Calculated properties

formula	functional	remark	specific electrical resistance at 300 K (Kubo-Greenwood) [μΩ-cm]
amorphous W-Si (38 at.% Si, balance W)	r2SCAN meta-GGA	a learned potential made the glass	195